{"compound": "NiAs-type MnSb (11-20) surface", "method": "r²SCAN", "adsorption energy of whole NH3 in r2SCAN [eV]": -0.86}
{"compound": "Na2Ca9Sn3O4", "space_group": "Cmmm", "system": "(010) surface", "method": "r²SCAN", "adsorption energy of whole NH3 in r2SCAN [eV]": -0.77}
{"compound": "Zn2AuBaGe (103) surface", "space_group": "No. 107", "method": "r²SCAN", "adsorption energy of whole NH3 in r2SCAN [eV]": -0.62}
{"compound": "AgCa2Si2 (20-1) surface", "space_group": "No. 12", "method": "r²SCAN", "adsorption energy of whole NH3 in r2SCAN [eV]": -0.83}